r²SCAN predicts that Li2PdAuCd4 (P4/mmm) has an interband ε2 at 3 eV of 11 and an interband ε2 at 5 eV of 3.4. r²SCAN gives Sr2AuN (Cmcm) an interband ε2 at 3 eV of 9.6 and an interband ε2 at 5 eV of 4.5. r²SCAN predicts that Ba2Au7Zn (P-4m2) has an interband ε2 at 0.5 eV of 41, an interband ε2 at 0.75 eV of 20, an interband ε2 at 1 eV of 32, an interband ε2 at 1.25 eV of 27, an interband ε2 at 1.5 eV of 21 and an interband ε2 at 2 eV of 14. r²SCAN predicts that Sc5MgPt4 (P4/mmm) has an interband ε2 at 0.5 eV of 57, an interband ε2 at 0.75 eV of 27, an interband ε2 at 1 eV of 28, an interband ε2 at 1.25 eV of 19, an interband ε2 at 1.5 eV of 13 and an interband ε2 at 2 eV of 9.6. r2SCAN+rVV10 predicts that BaAgZnSb2 (I-4m2) has an interband ε2 at 3 eV of 19 and an interband ε2 at 5 eV of 7.2. r²SCAN predicts that Ti8C5 (R-3m) has an interband ε2 at 3 eV of 14 and an interband ε2 at 5 eV of 9.0. r²SCAN gives BaSrAuSi3 (Fmmm) an interband ε2 at 3 eV of 12 and an interband ε2 at 5 eV of 7.4. r²SCAN predicts that Y2Co2Zn (Immm) has an interband ε2 at 3 eV of 14 and an interband ε2 at 5 eV of 5.6. r²SCAN gives Sc4AuPSe2 (P2/m) an interband ε2 at 3 eV of 8.0 and an interband ε2 at 5 eV of 9.0. r²SCAN predicts that MoPt2 (Cmcm) has an interband ε2 at 0.5 eV of 51, an interband ε2 at 0.75 eV of 45, an interband ε2 at 1 eV of 41, an interband ε2 at 1.25 eV of 40, an interband ε2 at 1.5 eV of 38 and an interband ε2 at 2 eV of 34. r²SCAN predicts that Ti6IrN (P-1) has an interband ε2 at 0.5 eV of 57, an interband ε2 at 0.75 eV of 37, an interband ε2 at 1 eV of 35, an interband ε2 at 1.25 eV of 34, an interband ε2 at 1.5 eV of 31 and an interband ε2 at 2 eV of 26. r²SCAN gives Pd8AuGa2 (C2/m) an interband ε2 at 3 eV of 10 and an interband ε2 at 5 eV of 5.4. r²SCAN gives Pd5Pt5Cu2 (C2/m) an interband ε2 at 3 eV of 11 and an interband ε2 at 5 eV of 4.5. r²SCAN predicts that Ti5Ir6Cu (Immm) has an interband ε2 at 3 eV of 28 and an interband ε2 at 5 eV of 14. r²SCAN predicts that LaAu3Ga3 (Pmmn) has an interband ε2 at 3 eV of 14 and an interband ε2 at 5 eV of 6.9. r²SCAN gives MoMnPt6 (P4/mmm) an interband ε2 at 0.5 eV of 61, an interband ε2 at 0.75 eV of 63, an interband ε2 at 1 eV of 53, an interband ε2 at 1.25 eV of 47, an interband ε2 at 1.5 eV of 57 and an interband ε2 at 2 eV of 39.